First-principles data

Task: estimate the r²SCAN result for monoclinic V3CoIr2 (C2/m).
Answer: volume of the unit cell (Z = 2) 155.5 Å³

Task: estimate the GGA-PBEsol result for hexagonal SrCaNI (P63mc).
Answer: conventional cell volume 192.5 Å³, number of formula units Z 2 and volume per atom 24.06 Å³

Q: What does rVV10 give for NbSnSe3Te (P3m1)?
A: The cell volume is 155.6 Å³ and the number of formula units Z is 1.

Q: What does MACE-MPA-0 (machine-learned potential) give for monoclinic Ti5Au7 (C2/m)?
A: The unit-cell volume (24 atoms) is 410.7 Å³.